DFT results

Within r2SCAN meta-GGA, trigonal V4Si2CN [P-3m1] is found to have a formation energy relative to the convex hull of 121 meV atom⁻¹, an E_coh per atom of 5.76 eV per atom, a DOS at the Fermi level of 0.66 per eV per atom, a γ_bare of 12.40 mJ/(mol K²) and a density ρ of 5.34 g cm⁻³.
tetragonal PbSiS4 [I-4] was studied in PET-OMAD-S (machine-learned potential), where its minimum optical phonon frequency ω_min at the Γ point (imaginary modes negative) equals 73.96 cm^-1, its mean coefficient of linear thermal expansion at room temperature equals 8.420 ×10⁻⁶ K⁻¹, its overall Grueneisen parameter (T = 300 K) equals 0.232, its Cp at room temperature equals 131.58 J/(mol K) and its entropy at 298.15 K equals 195.54 J/(mol K).
orthorhombic TiV2Ga [Cmcm] was studied in r2SCAN meta-GGA, where its formation energy relative to the convex hull equals 53 meV atom⁻¹, its E_coh per atom equals 4.48 eV per atom, its DOS at the Fermi level equals 0.98 per eV per atom, its γ_bare equals 9.24 mJ/(mol K²) and its density ρ equals 6.17 g cm⁻³.
monoclinic Y3Au2Ga4 [C2/m] was studied in r2SCAN meta-GGA, where its formation energy relative to the convex hull equals 24 meV atom⁻¹, its E_coh per atom equals 4.24 eV per atom, its DOS at the Fermi level equals 0.32 per eV per atom, its γ_bare equals 6.75 mJ/(mol K²), its density ρ equals 8.39 g cm⁻³ and its formation energy with SOC equals -0.866 eV per atom.